Computed values

Hf/CdS (000-1) was studied in DFT (r2SCAN), where its interface energy equals -1.29 J/m².

A random substitutional alloy of Mn0.75Zn0.25Pd [No. 123] was studied in DFT (r2SCAN), where its average magnitude of the local Mn spin moment (atomic spheres) equals 4.11 Bohr magnetons.

A v_N center in Mg3ZrTi2N6 [No. 12] (Wyckoff 8j, x = 0.25, y = 0.17, z = 0.27) was studied in r²SCAN with HSE06 band edges (remark: further charges may be stable; By its imaginary polar vibration the perfect crystal would distort at 0 K, and these numbers are for the undistorted form), where its no-phonon line energy for hole trapping by the defect in charge state +2 equals 0.96 eV, its Franck–Condon shift for hole capture at charge +2 equals 0.53 eV, its average phonon energy for hole capture in charge state +2 equals 56 meV, its lower bound on the Huang–Rhys factor S for hole capture in charge state +2 equals 9.4 and its classical barrier ΔEb for non-radiative hole capture in the +2 charge state equals 0.09 eV.

Within DFT (r2SCAN), Y8Sn5Sb [I-4] is found to have an EFG Vzz (Sb) of 9.48 ×10²¹ V/m², a ηQ(Sb) of 0.00, a magnitude of CQ(Sb) of 125 MHz and a highest Sb NQR frequency of 37.4 MHz.

La3Al2I2 [C2/m] was studied in r²SCAN+rVV10 (remark: metallic, and in good metals electrons carry most of the heat), where its Pugh's ductility index (B/G) equals 1.75, its longitudinal sound velocity equals 3.69 km/s, its shear sound velocity equals 2.10 km/s, its average sound speed v_avg equals 2.34 km/s, its T_Debye equals 218 K and its κL,min equals 0.43 W/(m K).

Within DFT (r2SCAN), a Sn_Ga center (next to 3 As and 1 P) in Ga8PAs7 [No. 121] (site fraction 1/16) (remark: doubtful) is found to have a substitutional energy of 1.72 eV.

LaCuSn [No. 194] was studied in DFT (r2SCAN), where its C_abs/V of a small sphere in water (400–700 nm) equals 17 μm²/μm³ and its C_abs/V of a small sphere in water (700–1350 nm) equals 5.4 μm²/μm³.

Within DFT (r2SCAN), Zr2TiNi3PdAs4 [No. 6] is found to have a bulk resistivity times mean free path along the axis where the product is largest of 211 ×10⁻¹⁶ Ω m².